DFT results

| formula | space group | case | method | remark | result |
|---|---|---|---|---|---|
| Li5Cu(PO4)(P2O7) | P-1, #2 | - | r2SCAN+U | - | mean atoms-in-molecules (AIM) basin volume for Li 3.3 Å^3; mean atoms-in-molecules (AIM) basin volume for Cu 11.6 Å^3; mean atoms-in-molecules (AIM) basin volume for P 2.8 Å^3; mean atoms-in-molecules (AIM) basin volume for O 16.7 Å^3 |
| In2CrF6 | P-1 | - | r2SCAN+U | - | enthalpy of formation -2.6 eV per atom |
| ammonium carbamodithioate | Cc, #9 | - | r2SCAN+rVV10 | - | E above hull 35 meV atom⁻¹; cohesive energy 3.67 eV per atom; mass per unit volume 1.50 g/cm³ |
| Mg3SeS2 | Immm, #71 | Cl_S, defect formation energy minimized over growth conditions | r2SCAN with HSE06 band edges | further charges may be stable | ΔH_f (E_F = E_VBM + E_g/2) -0.47 eV |
| Pt(111) bonded to Li-terminated LiAlO2(101) | - | - | r2SCAN+rVV10 | this method failed a lab check: a work of adhesion's change between two substrates | W_sep 0.93 J/m2; W_ad (capped at 2γ_metal) 0.93 J/m2; equilibrium wetting angle θ_eq 124 ° |
| RaCN2 | I4/mcm | - | r2SCAN+rVV10 | - | enthalpy of formation -0.9 eV per atom |
| Cs2NaV3F12 | R-3, #148 | - | r2SCAN+U | - | energy offset ΔE to the next same-spin valence band 0.00 eV |
| La3Rh2Al4 | C2/m, #12 | - | r²SCAN | - | shear modulus G 32.4 GPa; E 84.5 GPa; Poisson's coefficient ν 0.30; mass per unit volume 5.89 g/cm³; bulk modulus under hydrostatic loading 71.4 GPa; universal anisotropy factor A_U 0.47 |
| Ca3Hg2Ga | P4/mmm | - | HSE06 | - | DOS within ~0.2 eV of E_F 0.443 states/eV per atom |
| Zn4B6O12Se | I-43m | - | r²SCAN | without LO-TO splitting | highest phonon wavenumber at q = 0 (without LO–TO splitting) 1074 cm-1 |
| Au2InSbSe4 | P1, #1 | - | r2SCAN+rVV10 | - | nearest-neighbour Au–Se distance 2.42 Å; nearest-neighbour In–Se distance 2.52 Å; nearest-neighbour Sb–Se distance 2.65 Å |
| YSn2 | Cmcm, #63 | - | r²SCAN | - | temperature derivative of thermal pressure in the a direction at room temperature 3.0 MPa/K; temperature derivative of thermal pressure in the b direction at room temperature 2.2 MPa/K; thermal pressure coefficient along the c axis at room temperature 2.9 MPa/K |